First-principles data

formula & space group & theory & result \\
\hline
HfS3 & P21/m & DFT (LDA) & unit cell volume 152.7 Å³; number of atoms in the cell 8 \\
Ba3ZrPb2O9 & P4/mmm & MACE-MPA-0 (machine-learned potential) & unit cell volume (15 atoms) 241.6 Å³; volume per atom 16.11 Å³ \\